First-principles data

| Formula | Symmetry | Functional | Result |
|---|---|---|---|
| Fe2ScSbS5 | #11 | r2SCAN+rVV10 | unit-cell volume 408.2 Å³; number of formula units Z 2 |
| LiBaAs | #187 | PET-OMat-S (machine-learned potential) | cell volume V (3 atoms) 82.90 Å³ |
| Ca4InAl | #15 | r²SCAN | conventional cell volume (24 atoms) 775.7 Å³ |
| NbSe2 | #194 | GGA-PBEsol | conventional cell volume (6 atoms) 125.1 Å³ |
| Nb4Pd9Pt3 | #8 | BEEF-vdW | unit-cell volume 509.7 Å³; number of atoms in the cell 32 |
| RbKZn2Br6 | #15 | r2SCAN+rVV10 | unit-cell volume (40 atoms) 1419 Å³ |
| LaLuAl2O6 | #123 | r²SCAN | cell volume V 103.1 Å³; number of atoms in the cell 10 |
| LiS | #194 | MS-PBEl | unit-cell volume (8 atoms) 134.6 Å³; volume per atom 16.83 Å³ |
| MnSnS2 | Pnma | r2SCAN+rVV10 | cell volume V (16 atoms) 369.0 Å³ |
| CoZn3 | #139 | r²SCAN | cell volume 101.7 Å³; number of formula units Z 2 |
| 4H diamond (C) | - | SCAN | cell volume (8 atoms) 45.01 Å³ |
| Cr3FePd12 | #123 | r²SCAN | volume of the unit cell (16 atoms) 234.7 Å³ |
| CaMo5O8 | P21/c | r²SCAN | unit cell volume (Z = 4) 642.3 Å³ |
| SnMgO2 | #74 | DFT-LDA | cell volume 255.4 Å³; number of atoms in the cell 16 |
| Ag2HgGeTe2S2 | #5 | r2SCAN+rVV10 | unit cell volume 423.0 Å³; number of atoms in the cell 16 |
| BaTi2SnO6 | #225 | GGA-PBEsol | unit-cell volume 487.9 Å³; number of atoms in the cell 40; volume per atom 12.20 Å³ |